First-principles data

Q: What does DFT-HSE06 give for Cs2IrCl2Br4 in I4/mmm?
A: The maximum local spin moment is 0.716 μ_B.

Q: What does DFT-PBEsol give for a (11-20)-oriented surface of Cr$_{2}$GaN in R3m (4.2 Å thin film) (remark: doubtful: differences from other cells or methods may come from unequal k-meshes, smearings or other settings)?
A: The maximum local spin moment is 1.313 μ_B.

Task: estimate the MS-PBEl result for wolframite-type manganese molybdate (biaxially strained by -2.25% in the (001) plane).
Answer: maximum local spin moment 4.358 μ_B, strain-induced change in total energy 5.948 meV/atom and mean biaxial stress (tension positive) -3.924 GPa

Q: What does DFT-HSE06 give for ZnMnAsO in P4/nmm (ferromagnetic alignment)?
A: The maximum local spin moment is 4.234 μ_B.